With GGA-PBEsol, we obtain for Sr4PoS3 (Pm-3m, #221) a unit cell volume (Z = 1) of 239.1 Å³.
With LDA, we obtain for AlInTe2 (I222) a unit cell volume of 454.4 Å³ and a number of atoms in the cell of 16.